Calculated properties

Crystal, Symmetry, Case, Functional, Remark, Result
Sc2Mg2Ni, I4/mmm, -, DFT (r2SCAN), -, plasma frequency 4.36 eV; rms Fermi velocity 5.54 ×10⁵ m/s; resistivity times mean free path 15.3 ×10⁻¹⁶ Ω m²; lowest plasma frequency 2.63 eV; highest plasma frequency 5.01 eV; resistivity times mean free path along best axis 12.1 ×10⁻¹⁶ Ω m²
chalcopyrite MgSiAs2, I-42d, -, DFT (r2SCAN), -, density 3.59 g/cm³; energy above competing phases -21 meV/atom; cohesive energy 3.45 eV/atom
Ca2TiPt4Si3, P-4m2, -, DFT (r2SCAN), -, absorption of a small sphere in water (400 to 700 nm) 17 μm²/μm³; absorption of a small sphere in water (700 to 1350 nm) 7.8 μm²/μm³
orthorhombic Al3As3In2Sb2, "Imm2, #44", "biaxially strained by +1.5% in the (001) plane, cell otherwise fixed", DFT (PBEsol), doubtful: the gap is so narrow that the bands may be inverted, hole mass (harmonic mean over directions) 0.077 m_e
monoclinic KNiRhS3, "P21/m, #11", -, DFT (r2SCAN), -, distance to the next valence band of its spin 0.15 eV
hexagonal Hf2NSc, "P63/mmc, #194", +1.2% axial strain in the [11-20] direction, PET-OMAD-S (machine-learned potential), -, lowest optical phonon at the zone centre (negative if imaginary) 35.81 cm⁻¹
3C-CSi, -, "sodium hopping between interstitial positions, charge state +1", DFT (r2SCAN), -, migration barrier (in all three dimensions) 1.96 eV
rhombohedral CoCu3Ni4O8, "R-3m, #166", -, CHGNet 0.3.0 (machine-learned potential), -, lowest optical phonon at the zone centre (negative if imaginary) -78.44 cm⁻¹